Calculated properties

[DFT-HSE06] BiBO (R3): total magnetic moment = 0.00 μB/formula unit
[r2SCAN+rVV10] Ca2Cu2OI5 (C2/m): magnetic moment = 0.00 μB per formula unit
[DFT-PBEsol] Fe2Co3Sb4 (Cm) (remark: another spin order may be lower): magnetic moment per formula unit = 4.07 μB
[DFT-PBE] hexagonal SmH3O3 (remark: other calculations of this phase find no net moment): magnetic moment per formula unit = 5.00 μB
[DFT-r2SCAN] Zn3InN3 (P2): net magnetisation per formula unit = 0.00 μ_B
[DFT (LDA)] Fe3Ge2 (P-6m2): net magnetic moment = 5.69 μB/formula unit
[DFT-r2SCAN] Zr4Ta2C5 (C2/m): magnetic moment = 0.00 μB/formula unit
[DFT-r2SCAN] LuMgCuAs2 (P3m1): net moment per formula unit = 0.00 μB
[LDA (VWN)] RhCo (R-3m) (remark: another spin order may be lower): net moment per formula unit = 1.84 μB
[PBEsol+SOC] YV2O6 (P-31m) (remark: another spin order may be lower): net magnetisation per formula unit = 1.00 μ_B
[r2SCAN+rVV10] BiThTe (P4/nmm): total magnetic moment = 0.00 μB/formula unit
[DFT-r2SCAN] Th5C4 (R-3m) (remark: the magnetic order is undecided): total magnetic moment = 0.65 μB per formula unit
[r2SCAN+rVV10] IrVSb4C6O6F26 (P1) (remark: the magnetic order is undecided): net magnetic moment = 2.00 μB per formula unit
[r2SCAN+rVV10] La3AsTe3 (Pnma): total spin moment per formula unit = 0.00 μB
[DFT-r2SCAN] Mn3Co4Al (I4/mmm): net magnetic moment = 12.02 μB/formula unit
[DFT (LDA)] Heusler MnNi2Sb (Fm-3m): total magnetic moment = 3.84 μB/formula unit
[r2SCAN+rVV10] TaSeS (P3m1): net moment = 0.00 μB/formula unit
[r2SCAN+rVV10] antimony(III) fluoride (C2/m): net magnetisation = 0.00 μB per formula unit
[PBEsol+SOC] Fe3Al2Pb (P-6m2) (remark: another spin order may be lower): total magnetic moment = 5.48 μB/formula unit
[DFT-HSE06] AgMg2InS4 (Cmmm): magnetic moment = 0.00 μB/formula unit
[DFT-PBE] MnAuNiIn (P-43m) (remark: another spin order may be lower): net magnetisation = 3.95 μB per formula unit
[DFT-HSE06] Mn2MoN (P-6m2) (remark: another spin order may be lower): magnetic moment per formula unit = 6.13 μB
[DFT-PBE] CoPdPbBi (Amm2): net magnetisation per formula unit = 0.00 μ_B
[DFT-r2SCAN] Fe3Co3Pd2 (P4mm) (remark: another spin order may be lower): total spin moment = 14.85 μB per formula unit